Calculated properties

HSE06 run on orthorhombic PdAg2Te [Cmcm, no. 63] (remark: doubtful: it includes the strain energy of another functional's geometry) finished: energy of formation = -0.2 eV/atom
r2SCAN run on orthorhombic V2CuGe [Ama2, no. 40] finished: density = 7.483 g/cm³, mean distance to the nearest neighbour = 2.395 Å, lattice constant a = 4.512 Å, lattice constant b = 6.832 Å, lattice constant c = 6.855 Å, mean distance from the Ge site to its 12 nearest neighbours = 2.647 Å
r2SCAN run on MnGeO [Imm2] finished: electrons per atom (filled shells, Mn 3d) = 5.2, band centre from the Fermi level (filled shells, Mn 3d) = -3.45 eV, electrons per atom (filled shells, Ge 4s) = 1.5, band centre from the Fermi level (filled shells, Ge 4s) = -8.18 eV, electrons per atom (filled shells, Ge 4p) = 2.5, band centre from the Fermi level (filled shells, Ge 4p) = -3.94 eV
r2SCAN run on tetragonal Ca2CuZn3Ga4 [P-4m2, no. 115] finished: unscreened plasma energy of free electrons = 6.48 eV, least unscreened plasma energy over polarisations = 6.08 eV, lowest plasmon = 13.14 eV, plasmonic quality −ε1/ε2 at 633 nm = 0.89, sunlight absorbed by an opaque piece = 32 %, daylight through a 10 nm film = 34 %
r²SCAN+rVV10 run on I4/mmm Mn2Au (103)/Pa-3 MgSe2 (100), fit 2 (remark: this method failed a lab check: work of separation) finished: work of separation = 1.76 J/m²
r²SCAN+rVV10 run on monoclinic K2TbTmTe4 [P2/m, no. 10] finished: electron mass (along b) = 0.42 m_e, electron mass (at 2° from a) = 0.44 m_e, electron mass (at 2° from the normal to the ab plane) = 0.77 m_e
r²SCAN with spin–orbit coupling run on ReGaSi [P4/nmm] (remark: The undoped crystal's own electrons and holes change the coefficient by 10 μV/K or more up to 10¹⁸ per cm³ at 300 K, up to 10¹⁹ at 600 K and up to 10²⁰ at 900 K, and the second set's often at heavier doping and lower temperature too. Those values hang on the gap, and on giving electrons and holes the same relaxation time. HSE06 gives these bands a gap of 0.63 eV) finished: undoped conductivity over relaxation time (a, 300 K) = 0.022 ×10¹⁸ per Ω m s, undoped conductivity over relaxation time (a, 600 K) = 0.81 ×10¹⁸ per Ω m s, undoped conductivity over relaxation time (a, 900 K) = 3.4 ×10¹⁸ per Ω m s, undoped conductivity over relaxation time (c, 300 K) = 0.0085 ×10¹⁸ per Ω m s, undoped conductivity over relaxation time (c, 600 K) = 0.39 ×10¹⁸ per Ω m s, undoped conductivity over relaxation time (c, 900 K) = 1.9 ×10¹⁸ per Ω m s
r2SCAN run on tetragonal Cu2Sn [P4/nmm, no. 129] finished: states at the Fermi level = 0.32 per eV per atom
r2SCAN run on Y4RuCu2Zn [R-3m] finished: interband ε2 (0.5 eV) = 68, interband ε2 (0.75 eV) = 45, interband ε2 (1 eV) = 20, interband ε2 (1.25 eV) = 12, interband ε2 (1.5 eV) = 13, interband ε2 (2 eV) = 13
RPBE run on orthorhombic Rh2Si [Pnma, no. 62] finished: energy of formation = -0.7 eV/atom
r²SCAN+U shifted to the HSE06 gap run on MgMnV(PO4)2F2 [P-1] finished: refractive index at long wavelengths = 1.97, electronic permittivity = 3.89, birefringence at long wavelengths = 0.609, birefringence at 589 nm = 0.988, onset of direct absorption at 1 per μm = 1.52 eV
r²SCAN with HSE06's shift run on amorphous HfO2–ZrO2–Bi2O3 (57.1 mol% HfO2, 37 mol% ZrO2, 5.8 mol% Bi2O3) (remark: a learned potential made the glass) finished: calculated Tauc gap = 4.56 eV, refractive index at 633 nm = 2.191
r²SCAN with HSE06 band edges run on interface between V and Si (111) finished: electron barrier = 0.54 eV, hole barrier = 0.58 eV; vs experimental value: V on Si: Schottky barrier for electrons 0.7 eV (n-type)
HSE06 run on tetragonal SrClI [P4/nmm, no. 129] finished: calculated band gap = 5.0 eV
r2SCAN run on hexagonal BaPd2Si [P6_3/mmc, no. 194] finished: absorption of a small sphere in water (400 to 700 nm) = 33 μm²/μm³, absorption of a small sphere in water (700 to 1350 nm) = 4.2 μm²/μm³
r2SCAN run on trigonal Ni2AuSe3 [P-3m1, no. 164] finished: interband ε2 (0.5 eV) = 29, interband ε2 (0.75 eV) = 29, interband ε2 (1 eV) = 29, interband ε2 (1.25 eV) = 30, interband ε2 (1.5 eV) = 35, interband ε2 (2 eV) = 25
HSE06 run on rhombohedral RbCuF6 [R-3, no. 148], fixed RbAuF6 cell (remark: doubtful: two programs disagree under PBEsol) finished: mean electron mass = 4.20 m_e
r2SCAN run on (0001)-oriented hexagonal Sr2CuAgAs2 surface [P-6m2, no. 187], terminated by a half layer of Sr, with AgAs beneath (remark: The ionisation energy lies outside the usual range, so it may be wrong) finished: work function = 1.8 eV
r2SCAN run on orthorhombic La3PtO7 [Cmcm, no. 63] finished: electrons per atom (filled shells, La 5d) = 1.1, band centre from the Fermi level (filled shells, La 5d) = -2.54 eV, electrons per atom (filled shells, La 4f) = 0.2, band centre from the Fermi level (filled shells, La 4f) = -1.58 eV, electrons per atom (filled shells, Pt 5d) = 7.4, band centre from the Fermi level (filled shells, Pt 5d) = -4.25 eV
r2SCAN run on rhombohedral La2IrAl3 [R-3m, no. 166] finished: reflectance (450 nm) = 53 %, reflectance (550 nm) = 58 %, reflectance (633 nm) = 61 %, reflectance (650 nm) = 61 %
PBEsol run on tetragonal YPt3Ga4 [P4/mmm, no. 123] finished: bulk modulus = 134 GPa
r²SCAN+rVV10 run on I4/mcm Nb5Si3 (110)/Fm-3m K2Te (111), fit 2 (remark: this method failed a lab check: work of separation) finished: work of separation = 0.717 J/m²
r2SCAN run on rhombohedral Ba2Mg6ZnAl [R-3m, no. 166] finished: field gradient Vzz (Ba) = -5.28 ×10²¹ V/m², field gradient's asymmetry (Ba) = 0.00, quadrupole coupling size (Ba) = 30.1 MHz, highest NQR line (Ba) = 15.1 MHz, field gradient Vzz (Mg) = -1.65 ×10²¹ V/m², field gradient's asymmetry (Mg) = 0.20
r²SCAN+rVV10 run on monoclinic La4Sb3Te [P2/c, no. 13] finished: mean Bader charge (La) = 1.58 e, mean Bader charge (Sb) = -1.66 e, mean Bader charge (Te) = -1.36 e